Computed values

Compound; Symmetry; System; Theory; AMSET input static dielectric constant ε0; Effective polar optical phonon energy ħω_po [meV]
KInTe2; I4/mcm; -; phonons at Γ and the response to a field (r2SCAN+rVV10); 10.5; 20
CdBeSe₂; #122; temperature: 600, bands: hse06, carriers: electrons, doping: 19; phonons at Γ and the response to a field (r2SCAN+rVV10); 9.3; 30
SrLa2Se4; I-42d; -; phonons at Γ and the response to a field (r2SCAN+rVV10); 18.7; 24
ordered CdSe₀.₅S₀.₅; #122; temperature: 300, bands: hse06, carriers: electrons, doping: 19; phonons at Γ and the response to a field (r2SCAN+rVV10); 9.4; 30
CuAuAs₂Te₂; #9; temperature: 600, bands: hse06, carriers: electrons, doping: 19; phonons at Γ and the response to a field (r2SCAN+rVV10); 30.4; 13